DFT results

- rhombohedral La$_{4}$Ti$_{3}$O$_{12}$(10$\bar{1}$4) covered by tetragonal SrMoO$_{4}$(001): r²SCAN+rVV10 with HSE06 band edges valence band offset ΔE$_{v}$ (positive if lower in the substrate) -1.48 eV, conduction band offset ΔE$_{c}$ (positive if lower in the substrate) -0.79 eV
- tetragonal PbTiO$_{3}$(100) covered by α-Ge$_{3}$N$_{4}$(10$\bar{1}$0): r²SCAN+rVV10 with HSE06 band edges valence band offset ΔE$_{v}$ (positive if lower in the substrate) 0.06 eV, conduction band offset ΔE$_{c}$ (positive if lower in the substrate) 1.03 eV
- F-43m CdSe(110) on F-43m CdS(110): r²SCAN+rVV10 with HSE06 band edges valence band offset ΔE$_{v}$ (positive if lower in the substrate) 0.61 eV
- cubic K$_{2}$O(110) covered by trigonal ZrS$_{2}$(0001): r²SCAN+rVV10 with HSE06 band edges valence band offset ΔE$_{v}$ (positive if lower in the substrate) -0.646 eV, conduction band offset ΔE$_{c}$ (positive if lower in the substrate) -2.19 eV
- tetragonal AgAlS$_{2}$(101) covered by cubic CdSe(110): r²SCAN+rVV10 with HSE06 band edges valence band offset ΔE$_{v}$ (positive if lower in the substrate) 0.41 eV, conduction band offset ΔE$_{c}$ (positive if lower in the substrate) -1.39 eV
- orthorhombic PbO(100) covered by orthorhombic Si$_{2}$CN$_{4}$(100): r²SCAN+rVV10 with HSE06 band edges valence band offset ΔE$_{v}$ (positive if lower in the substrate) -1.62 eV, conduction band offset ΔE$_{c}$ (positive if lower in the substrate) 1.25 eV
- hexagonal MnTe(10$\bar{1}$0) covered by wurtzite-stannite Cu$_{2}$MgSiSe$_{4}$(010): r²SCAN+rVV10 with HSE06 band edges valence band offset ΔE$_{v}$ (positive if lower in the substrate) 0.0380 eV, conduction band offset ΔE$_{c}$ (positive if lower in the substrate) 1.09 eV
- tetragonal SnO$_{2}$(100) covered by orthorhombic Si$_{2}$N$_{2}$O(100), lattice match 3: r²SCAN+rVV10 with HSE06 band edges valence band offset ΔE$_{v}$ (positive if lower in the substrate) 1.52 eV, conduction band offset ΔE$_{c}$ (positive if lower in the substrate) 5.32 eV
- zinc-blende ZnTe(100) covered by chalcopyrite MgGeAs$_{2}$(001): DFT-HSE06 (remark: not checked against measurements) valence band offset ΔE$_{v}$ (positive if lower in the substrate) -0.42 eV, conduction band offset ΔE$_{c}$ (positive if lower in the substrate) -0.93 eV
- cubic GaN(110) covered by orthorhombic BaB$_{2}$Se$_{6}$(001): r²SCAN+rVV10 with HSE06 band edges valence band offset ΔE$_{v}$ (positive if lower in the substrate) 0.24 eV, conduction band offset ΔE$_{c}$ (positive if lower in the substrate) -0.17 eV
- tetragonal AgYTe$_{2}$(001) covered by cubic RbBr(100): r²SCAN+rVV10 with HSE06 band edges valence band offset ΔE$_{v}$ (positive if lower in the substrate) -2.61 eV, conduction band offset ΔE$_{c}$ (positive if lower in the substrate) 1.31 eV
- cubic Ho$_{2}$O$_{3}$(110) covered by orthorhombic Sr$_{3}$GeO(100): r²SCAN+rVV10 with HSE06 band edges (remark: 4f levels left out) valence band offset ΔE$_{v}$ (positive if lower in the substrate) 4.16 eV, conduction band offset ΔE$_{c}$ (positive if lower in the substrate) -0.719 eV
- 4H SiC(0001)B covered by cubic BP(111)A, lattice match 2: r²SCAN+rVV10 with HSE06 band edges valence band offset ΔE$_{v}$ (positive if lower in the substrate) 2.08 eV, conduction band offset ΔE$_{c}$ (positive if lower in the substrate) 0.885 eV
- cubic SiGe(110) covered by tetragonal Rb$_{2}$HgO$_{2}$(001): r²SCAN+rVV10 with HSE06 band edges valence band offset ΔE$_{v}$ (positive if lower in the substrate) -0.701 eV, conduction band offset ΔE$_{c}$ (positive if lower in the substrate) 1.68 eV
- tetragonal AlGaAs$_{2}$(112) [zincblende (110)] covered by spinel Co$_{3}$O$_{4}$(110): r²SCAN+rVV10 with HSE06 band edges valence band offset ΔE$_{v}$ (positive if lower in the substrate) -1.61 eV, conduction band offset ΔE$_{c}$ (positive if lower in the substrate) -0.16 eV
- rhombohedral ZnPdF$_{6}$(01$\bar{1}$2) covered by tetragonal AgInSe$_{2}$(101): r²SCAN+rVV10 with HSE06 band edges valence band offset ΔE$_{v}$ (positive if lower in the substrate) 2.98 eV, conduction band offset ΔE$_{c}$ (positive if lower in the substrate) -0.04 eV
- orthorhombic CuSbS$_{2}$(001) covered by cubic CdSe(100): r²SCAN+rVV10 with HSE06 band edges valence band offset ΔE$_{v}$ (positive if lower in the substrate) -0.110 eV, conduction band offset ΔE$_{c}$ (positive if lower in the substrate) -0.359 eV
- rhombohedral ZnSnF$_{6}$(01$\bar{1}$2) covered by tetragonal Sr$_{4}$As$_{2}$O(101): r²SCAN+rVV10 with HSE06 band edges valence band offset ΔE$_{v}$ (positive if lower in the substrate) 5.82 eV, conduction band offset ΔE$_{c}$ (positive if lower in the substrate) 1.24 eV
- cubic Si(111) covered by cubic BeS(110): r²SCAN+rVV10 with HSE06 band edges valence band offset ΔE$_{v}$ (positive if lower in the substrate) -2.15 eV, conduction band offset ΔE$_{c}$ (positive if lower in the substrate) 0.81 eV
- c-BN(110) covered by orthorhombic Bi$_{2}$TeO$_{6}$(010): r²SCAN+rVV10 with HSE06 band edges valence band offset ΔE$_{v}$ (positive if lower in the substrate) -0.608 eV, conduction band offset ΔE$_{c}$ (positive if lower in the substrate) -3.43 eV
- cubic LuNiSb(110) covered by cubic BeSe(110): r²SCAN+rVV10 with HSE06 band edges valence band offset ΔE$_{v}$ (positive if lower in the substrate) -1.66 eV, conduction band offset ΔE$_{c}$ (positive if lower in the substrate) 1.33 eV
- rhombohedral Al$_{2}$O$_{3}$(01$\bar{1}$2) covered by orthorhombic TlAgTe(100): r²SCAN+rVV10 with HSE06 band edges valence band offset ΔE$_{v}$ (positive if lower in the substrate) 3.19 eV, conduction band offset ΔE$_{c}$ (positive if lower in the substrate) -4.13 eV
- AlInP2(100) [zincblende (110)] on top of K2PtCl6(110): r²SCAN+rVV10 with HSE06 band edges valence band offset ΔE$_{v}$ (positive if lower in the substrate) 1.63 eV, conduction band offset ΔE$_{c}$ (positive if lower in the substrate) 0.89 eV
- orthorhombic LaYO$_{3}$(100) covered by zinc-blende ZnTe(110), lattice match 2: r²SCAN+rVV10 with HSE06 band edges valence band offset ΔE$_{v}$ (positive if lower in the substrate) 2.33 eV, conduction band offset ΔE$_{c}$ (positive if lower in the substrate) -1.99 eV